Computed values

With r²SCAN, we obtain for Ge6 Nb1 Ta2 (C222) a ħω_p (intraband, unscreened) of 3.68 eV, a lowest principal unscreened plasma frequency of 3.55 eV, a first (lowest) plasmon energy of 19.60 eV, a solar absorptance of an opaque sample of 45 %, a luminous transmittance T_lum for a 10 nm thin film of 12 % and a width of the photon-energy range with hyperbolic dispersion of 0.00 eV.

Calculations on O6 Pb1 Ru1 Te1 (P312) (P = 2.5 GPa) with r²SCAN yield a volume of 13.9 Å^3/atom.